Formula & Space group & System & Theory & Result \\
\hline
GeS$_{4}$Si & No. 82 & - & DFT (r2SCAN) & n-type DOS effective mass 1.1 m₀; effective density of states in the conduction band at 300 K 2.9e+19 per cm³; ΔE to next CB 1.05 eV; hole eff. mass 1.6 m₀; density-of-states mass m$_{d}$* for holes 3.7 m₀; effective valence band density of states (300 K) 1.8e+20 per cm³ \\
La$_{3}$Zn$_{2}$ & No. 139 & - & MACE-MPA-0 (machine-learned potential) & lowest optical phonon frequency at Γ (imaginary shown as negative) 48.41 cm^-1 \\
MgPuN2 & C2/m & - & r2SCAN shifted to the HSE06 gap & theoretical offset of the absorption onset above the band gap 0.05 eV; direct absorption onset at α = 10 μm⁻¹ 2.25 eV; direct absorption coefficient at 589 nm 7.9 per μm; ideal solar cell efficiency for a 0.5 μm thick absorber with direct absorption only 22.9 % \\
Li$_{2}$Sn(OH)$_{6}$·2H$_{2}$O & No. 14 & - & r2SCAN+rVV10 & RMS atomic displacement (Li, a axis, 298 K) 0.116 angstrom; b-axis RMS displacement of Li at 298 K 0.128 angstrom; root mean square atomic displacement (Li, ∥ c, 298 K) 0.116 angstrom; RMS atomic displacement (Sn, a axis, 298 K) 0.081 angstrom; b-axis RMS displacement of Sn at 298 K 0.092 angstrom; root mean square atomic displacement (Sn, ∥ c, 298 K) 0.087 angstrom \\
C$_{2}$SiZr & No. 156 & at 7.5 GPa & DFT (r2SCAN) & ΔV/V -4.118 % \\
As$_{2}$Co$_{2}$O$_{8}$Sr & No. 2 & at 300 K & r2SCAN+U & κ$_{L}$,a 1.6 W m⁻¹ K⁻¹; κ$_{ph}$ ∥ b 1.3 W m⁻¹ K⁻¹; c-axis lattice thermal conductivity 1.4 W m⁻¹ K⁻¹ \\
GaLa$_{2}$Ni$_{9}$ & No. 65 & - & DFT (r2SCAN) & V/N 14.3 A^3/atom \\
Rb3LiCe2Se6 & C2/m, #12 & - & r2SCAN+rVV10 & average Rb Bader charge 0.79 e; average Li Bader charge 0.92 e; average Ce Bader charge 1.87 e; average Se Bader charge -1.17 e \\